anti-Ruddlesden-Popper Sr₄Sb₂O, hole transport
functional: HSE06 + SOC
highest power factor over relaxation time (300 K): 5.8 ×10¹⁰ W/(m K² s)
highest power factor over relaxation time (600 K): 14 ×10¹⁰ W/(m K² s)
highest power factor over relaxation time (900 K): 22 ×10¹⁰ W/(m K² s)

SrAl3 (P63/mmc)
functional: DFT-r2SCAN
permittivity at 633 nm (ε1): -9.4
permittivity at 633 nm (ε2): 22

MnGeOSe (P4/nmm)
functional: r2SCAN+rVV10
energy above hull: 444 meV/atom
cohesive energy: 4.00 eV/atom
density: 4.38 g/cm³

TaNbV₃ (#8), under an applied pressure of 9 GPa
functional: HSE12s
volume: 14.5 Å³/atom

NaH2SeI (Pmma)
functional: DFT-HSE06
calculated least direct gap: 4.58 eV
calculated band gap with spin-orbit coupling: 4.30 eV
calculated least direct gap with spin-orbit coupling: 4.33 eV

Co₂LiSi (#225), lattice parameters set to Co₂FeSi values
functional: DFT-PBEsol
elastic constant C44: 110.0 GPa
largest spin moment on one atom: 0.000 μB
Poisson's ratio (Hill average): 0.197
longitudinal speed of sound in a polycrystal: 6.684 km/s
transverse speed of sound in a polycrystal: 4.106 km/s
elastic Debye temperature: 612.7 K

Ti₂Ta₄Nb₅ (#2)
functional: DFT-r2SCAN
reflectance (450 nm): 50 %
reflectance (550 nm): 47 %
reflectance (633 nm): 55 %
reflectance (650 nm): 59 %

Sr2ScGaS5 (Cmc21)
functional: DFT-r2SCAN
gap slope with pressure: -48.2 meV/GPa
calculated gap slope with log volume: 2.46 eV
calculated least direct gap slope with log volume: 2.08 eV
hydrostatic bulk modulus: 51.0 GPa

Ta3Nb4Au2 (C2/m)
functional: DFT-r2SCAN
resistivity times mean free path along worst axis: 16.8 ×10⁻¹⁶ Ω m²

Li₂HgPdBr₆ (#1)
functional: r2SCAN+rVV10
calculated least direct gap with spin-orbit coupling: 1.37 eV

TiTa₃Mn₄ (#123)
functional: DFT-r2SCAN
permittivity at 633 nm (ε1): 20
permittivity at 633 nm (ε2): 32

YPd₄CuIn₂ (#166)
functional: DFT-r2SCAN
states at the Fermi level: 0.39 per eV per atom

Sn2Zn2TeSSe2 (P3m1), 1 + 1 superlattice
functional: vdW-DF2
remark: doubtful: it includes the strain energy of another functional's geometry
energy of formation: -0.37 eV/atom

RhSiS (P21/c)
functional: SCAN
density of states within about 0.4 eV of the Fermi level: 0.171 states/eV per atom

MgZrRh (#129)
functional: DFT-r2SCAN
mean interband ε2 from 800 to 2500 nm: 39

Sn₃Ge₂S₅Se₅ (#8), atomically thin sheet, 1-layer-thick film
functional: HSE06+D3(BJ)
remark: doubtful
surface electron affinity: 5.20 eV

CaNi₄Ag (#216)
functional: DFT-r2SCAN
electrons per atom (filled shells, Ni 3d): 8.9
band centre from the Fermi level (filled shells, Ni 3d): -1.61 eV
electrons per atom (filled shells, Ag 4d): 9.9
band centre from the Fermi level (filled shells, Ag 4d): -4.76 eV

NaLaHg₂Ti₄O₁₂ (#44)
functional: r2SCANh, of the electrons alone, at long wavelengths
birefringence: 0.053
refractive index: 2.415

BaAgZn₃ (#42)
functional: DFT-r2SCAN
volume: 22.6 Å³/atom

CsNaBe₂F₆ (#15)
functional: DFT-r2SCAN
energy of formation: -3.33 eV/atom

ScZn3P3 (P63/mmc), electrons
functional: r2SCAN + SOC
remark: The undoped crystal's own electrons and holes change the coefficient by 10 μV/K or more up to 10¹⁸ per cm³ at 300 K, up to 10¹⁹ at 600 K and up to 10²⁰ at 900 K, and the second set's often at heavier doping and lower temperature too. Those values, of which some even have their sign reversed, hang on the gap, and on giving electrons and holes the same relaxation time. r2SCAN usually makes a gap too narrow
Seebeck coefficient at 600 K (doping 1e+19 per cm³): -246 μV/K
Seebeck coefficient at 600 K (doping 1e+20 per cm³): -309 μV/K
Seebeck coefficient at 600 K (doping 1e+21 per cm³): -119 μV/K

Rh4Al (I4/m)
functional: DFT-r2SCAN
unscreened plasma energy of free electrons: 3.79 eV
least unscreened plasma energy over polarisations: 3.58 eV
plasmonic quality −ε1/ε2 at 633 nm: 0.56
sunlight absorbed by an opaque piece: 27 %
daylight through a 10 nm film: 11 %
width of hyperbolic range: 0.00 eV

PrRuSn (#62)
functional: DFT-r2SCAN
remark: metallic, and in good metals electrons carry most of the heat
bulk over shear modulus: 2.51
longitudinal sound speed: 4.20 km/s
transverse sound speed: 2.14 km/s
mean sound speed: 2.40 km/s
Debye temperature: 252 K
minimum lattice thermal conductivity: 0.58 W/(m K)

LiMgAlH₆ (#150), T/K = 600
functional: DFT-r2SCAN
median free path (heat carriers): 21 nm
median speed (heat carriers): 4.4 km/s
median lifetime (heat carriers): 4.3 ps